Within r²SCAN, TaNiPt2 (Pmmn) is found to have a cell volume per atom of 14.5 Å^3/atom.

Within r2SCAN+rVV10, Pm-3m ScAl3(100) on Pnma Mg2SiO4(101) (remark: this method failed a lab check: work of separation) is found to have a work of separation (WoS) of 1.40 J/m^2.